Simulation summary

Sn4AuNiSr2 (space group Amm2) by r2SCAN => resistivity times mean free path along worst axis 35.9 ×10⁻¹⁶ Ω m²
Ga4Sc5 (space group C2/m) by r2SCAN => resistivity times mean free path along worst axis 34.7 ×10⁻¹⁶ Ω m²
Sn2PdMg (space group P2_1/m) by r2SCAN => resistivity times mean free path along worst axis 23.8 ×10⁻¹⁶ Ω m²
Hf5Sn3O (space group P63/mcm) by r2SCAN => resistivity times mean free path along worst axis 32.6 ×10⁻¹⁶ Ω m²
Ta6CoRh5 (space group Immm) by r2SCAN => resistivity times mean free path along worst axis 10.2 ×10⁻¹⁶ Ω m², spin polarisation of current 0.0 %
Ni2ZrIn (space group Pmma) by r2SCAN => resistivity times mean free path along worst axis 36.7 ×10⁻¹⁶ Ω m²
Hf4CuN2 (space group Cmcm) by r2SCAN => resistivity times mean free path along worst axis 30.3 ×10⁻¹⁶ Ω m²
Al2Ir2CoMnZr2 (space group P-4m2) by r2SCAN => resistivity times mean free path along worst axis 35.1 ×10⁻¹⁶ Ω m², spin polarisation of current 77 %
AlTc2Pa (space group P4/mmm) by r2SCAN => resistivity times mean free path along worst axis 10.3 ×10⁻¹⁶ Ω m²
Ga15In2Zn2 (space group R-3m) by r2SCAN => resistivity times mean free path along worst axis 12.9 ×10⁻¹⁶ Ω m²
Zn4Rh2Ba3 (space group C2/m) by r2SCAN => resistivity times mean free path along worst axis 35.2 ×10⁻¹⁶ Ω m²
Sn2Ni2HfSc (space group P3m1) by r2SCAN => resistivity times mean free path along worst axis 26.2 ×10⁻¹⁶ Ω m²
Hf2Rh5Ir (space group Pbam) by r2SCAN => resistivity times mean free path along worst axis 10.1 ×10⁻¹⁶ Ω m²
LaAu6Zn6 (space group Immm) by r2SCAN => resistivity times mean free path along worst axis 21.6 ×10⁻¹⁶ Ω m²
TiHfSb (space group P4/nmm) by r2SCAN => resistivity times mean free path along worst axis 32.1 ×10⁻¹⁶ Ω m²
V3CoN (space group Cmcm) by r2SCAN => resistivity times mean free path along worst axis 45.3 ×10⁻¹⁶ Ω m²
Au2PtY (space group I4/mmm) by r2SCAN => resistivity times mean free path along worst axis 15.4 ×10⁻¹⁶ Ω m²
BeNb2Ge (space group P2_1/m) by r2SCAN => resistivity times mean free path along worst axis 27.2 ×10⁻¹⁶ Ω m²
Zn2Au2La3Si4 (space group Immm) by r2SCAN => resistivity times mean free path along worst axis 56.4 ×10⁻¹⁶ Ω m²
PuSe (plutonium selenide) (space group R-3m) by r2SCAN => resistivity times mean free path along worst axis 164 ×10⁻¹⁶ Ω m²
Sn3NiY3 (space group C2/m) by r2SCAN => resistivity times mean free path along worst axis 39.1 ×10⁻¹⁶ Ω m²
GaInSr2 (space group P2_1/m) by r2SCAN => resistivity times mean free path along worst axis 472 ×10⁻¹⁶ Ω m², spin polarisation of current 10 %
SnLa2SrN (space group P4/mmm) by r2SCAN+rVV10 => resistivity times mean free path along worst axis 27.7 ×10⁻¹⁶ Ω m²
GaZn2Ag4 (space group Cmmm) by r2SCAN => resistivity times mean free path along worst axis 16.7 ×10⁻¹⁶ Ω m²